Simulation summary

Boltzmann equation in PET-OMat, on a structure that the potential relaxed and DFT didn't run on Mg3MnO4 [Cmmm], temperature: 300 finished: average lattice thermal conductivity at 300 K from the Boltzmann transport equation with a machine-learned potential = 16.60 W/mK, lattice thermal conductivity along the most conductive direction at 300 K from the Boltzmann transport equation with a machine-learned potential = 18.09 W/mK, lattice thermal conductivity along the least conductive direction at 300 K (BTE, machine-learned potential) = 15.02 W/mK, ratio of κ_L along the most conductive direction to that along the least conductive at 300 K (Boltzmann transport, ML interatomic potential) = 1.20, MLIP-BTE average κ_lat at 300 K with no isotope scattering = 17.03 W/mK, avg. phonon linewidth/frequency (300 K, BTE, ML potential) = 1.60 %